Calculations on GdPt2AlSi [P4/nmm] with r2SCAN meta-GGA yield a number of electrons in occupied 3p states per Al atom of 2.2, an Al 3p-band center vs. EF (occupied states) of -3.45 eV, a number of electrons in occupied 3p states per Si atom of 2.9 and a Si 3p-band center vs. EF (occupied states) of -4.27 eV.

With r²SCAN+rVV10, we obtain for C7H2Ag2O6 [No. 15] a number of electrons in occupied 2p states per O atom of 4.5 and an occupied O 2p band center relative to the valence band maximum of -4.46 eV.

With r2SCAN meta-GGA, we obtain for Bi2LaNa3S6 [No. 12] a number of electrons in occupied 5d states per La atom of 1.7, a number of electrons in occupied 4f states per La atom of 0.2, an occupied La 4f band center relative to the valence band maximum of -1.15 eV, a number of electrons in occupied 6s states per Bi atom of 2.0, an occupied Bi 6s band center relative to the valence band maximum of -9.52 eV and a number of electrons in occupied 6p states per Bi atom of 2.1.

Calculations on Ir2La2Ni [No. 71] with r2SCAN meta-GGA yield a number of electrons in occupied 5d states per Ir atom of 8.0 and an Ir 5d-band center vs. EF (occupied states) of -2.63 eV.

Calculations on CdK2O6Te2 [No. 166] with r2SCAN meta-GGA yield a number of electrons in occupied 5p states per Te atom of 2.0, an occupied Te 5p band center relative to the valence band maximum of -3.60 eV, a number of electrons in occupied 2p states per O atom of 5.1 and an occupied O 2p band center relative to the valence band maximum of -1.87 eV.

With r2SCAN meta-GGA, we obtain for AsNiSnSr [No. 63] a number of electrons in occupied 4s states per As atom of 1.8, an As 4s-band center vs. EF (occupied states) of -11.14 eV, a number of electrons in occupied 4p states per As atom of 4.0 and an As 4p-band center vs. EF (occupied states) of -3.22 eV.

With r2SCAN meta-GGA, we obtain for Zr3RhGa3Ge2 [P-62m] a number of electrons in occupied 4p states per Ga atom of 2.2, a Ga 4p-band center vs. EF (occupied states) of -4.23 eV, a number of electrons in occupied 4s states per Ge atom of 1.2, a Ge 4s-band center vs. EF (occupied states) of -9.83 eV, a number of electrons in occupied 4p states per Ge atom of 2.9 and a Ge 4p-band center vs. EF (occupied states) of -3.97 eV.

Calculations on Ag2Au2Zn [No. 15] with r2SCAN meta-GGA yield a number of electrons in occupied 4d states per Ag atom of 9.9, an Ag 4d-band center vs. EF (occupied states) of -4.86 eV, a number of electrons in occupied 5d states per Au atom of 9.8, an Au 5d-band center vs. EF (occupied states) of -4.56 eV, a number of electrons in occupied 3d states per Zn atom of 10 and a Zn 3d-band center vs. EF (occupied states) of -7.68 eV.

Calculations on F6FeGeNa2 [No. 1] with r²SCAN+U yield a number of electrons in occupied 3d states per Fe atom of 6.1, an occupied Fe 3d band center relative to the valence band maximum of -3.29 eV, a number of electrons in occupied 4s states per Ge atom of 1.8, an occupied Ge 4s band center relative to the valence band maximum of -5.50 eV, a number of electrons in occupied 4p states per Ge atom of 0.8 and an occupied Ge 4p band center relative to the valence band maximum of -5.89 eV.

Calculations on Mg3ScZn8 [No. 160] with r2SCAN meta-GGA yield a number of electrons in occupied 3d states per Sc atom of 2.4, a Sc 3d-band center vs. EF (occupied states) of -1.69 eV, a number of electrons in occupied 3d states per Zn atom of 10 and a Zn 3d-band center vs. EF (occupied states) of -7.88 eV.

Calculations on F5K2Sb [No. 63] with r2SCAN meta-GGA yield a number of electrons in occupied 3p states per K atom of 6.0, an occupied K 3p band center relative to the valence band maximum of -11.39 eV, a number of electrons in occupied 5s states per Sb atom of 1.6, an occupied Sb 5s band center relative to the valence band maximum of -5.23 eV, a number of electrons in occupied 5p states per Sb atom of 1.3 and an occupied Sb 5p band center relative to the valence band maximum of -3.74 eV.

Calculations on Ca2In5Sn5 [No. 2] with r2SCAN meta-GGA yield a number of electrons in occupied 5s states per In atom of 1.3, an In 5s-band center vs. EF (occupied states) of -5.04 eV, a number of electrons in occupied 5p states per In atom of 2.0, an In 5p-band center vs. EF (occupied states) of -3.42 eV, a number of electrons in occupied 5s states per Sn atom of 1.5 and a Sn 5s-band center vs. EF (occupied states) of -6.87 eV.

Calculations on Au2CsSbSe4 [No. 23] with r²SCAN+rVV10 yield a number of electrons in occupied 5p states per Cs atom of 6.0, an occupied Cs 5p band center relative to the valence band maximum of -7.75 eV, a number of electrons in occupied 5d states per Au atom of 9.6, an occupied Au 5d band center relative to the valence band maximum of -2.91 eV, a number of electrons in occupied 5s states per Sb atom of 1.5 and an occupied Sb 5s band center relative to the valence band maximum of -10.42 eV.

With r2SCAN meta-GGA, we obtain for B2CdO6Pb [No. 148] a number of electrons in occupied 2p states per B atom of 1.0, an occupied B 2p band center relative to the valence band maximum of -4.40 eV, a number of electrons in occupied 2p states per O atom of 5.0 and an occupied O 2p band center relative to the valence band maximum of -2.90 eV.

With r2SCAN meta-GGA, we obtain for In3La3PdRh2 [No. 189] a number of electrons in occupied 4d states per Pd atom of 9.3, a Pd 4d-band center vs. EF (occupied states) of -3.26 eV, a number of electrons in occupied 5s states per In atom of 1.1, an In 5s-band center vs. EF (occupied states) of -5.63 eV, a number of electrons in occupied 5p states per In atom of 2.0 and an In 5p-band center vs. EF (occupied states) of -2.25 eV.

With r2SCAN meta-GGA, we obtain for AsNNiSr2 [No. 123] a number of electrons in occupied 2p states per N atom of 4.5 and a N 2p-band center vs. EF (occupied states) of -3.93 eV.